Computed values

We ran DFT-r2SCAN on ScTiAl2 in P4/mmm and found that its nearest neighbours (Al–Al) is 2.90 Å and its nearest neighbours (Sc–Ti) is 2.90 Å.